* Sc-Mg-Sn compound Sc$_{6}$MgSn (P4/mmm): r2SCAN site moments (Sn) -0.08 μB
* EuFe4Cm3O12 (Pm): r2SCAN+U site moments (Eu) 6.00 μB
* VSeBr (C2/m): r2SCAN+rVV10 site moments (V) 1.85 μB, site moments (Se) -0.13 μB, site moments (Br) -0.03 μB
* CuRh3O6 (R3): r2SCAN+U site moments (Cu) 0.65 μB
* Sc5Sn2Bi (I4/mcm): r2SCAN site moments (Sn) -0.03 μB, site moments (Bi) -0.05 μB
* Zr-Co-Ru compound Zr$_{4}$CoRu$_{3}$ (P4/mmm): r2SCAN site moments (Co) 1.60 μB
* tantalum manganese ruthenium boride (Ta$_{2}$MnRu$_{5}$B$_{2}$) (P4/mbm): r2SCAN site moments (Ta) -0.04 μB, site moments (Mn) 3.28 μB